Simulation summary

TiTa₂Ru₄Al in P4/mmm | PET-MAD-S 1.6 (machine-learned potential) | unit-cell volume (8 atoms): 119.7 Å³
ScInS2 in R-3m | optB86b-vdW | unit-cell volume (hexagonal axes, Z = 3): 267.0 Å³
HfNbZn₆ in P4/mmm | DFT (r2SCAN) | unit-cell volume: 123.2 Å³ | number of atoms in the cell: 8
Ta₂WRu in Fm-3m | DFT (r2SCAN) | unit-cell volume: 259.5 Å³ | number of formula units Z: 4
monoclinic Ag₂Te | PET-OMat-S (machine-learned potential) | unit-cell volume: 282.0 Å³ | number of atoms in the cell: 12
MgPtAgGa in F-43m | DFT-PBEsol | unit-cell volume (16 atoms): 254.0 Å³
natisite-type Li₂TiSiO₅ | rigid-ion Morse (force field) (remark: doubtful: it relaxed to a cell whose proportions differ from the given one's by over 8%) | unit-cell volume: 175.1 Å³ | number of formula units Z: 2
Sc₃C₂ in P-3m1 | MACE-MPA-0 (machine-learned potential) | unit-cell volume: 79.46 Å³ | number of atoms in the cell: 5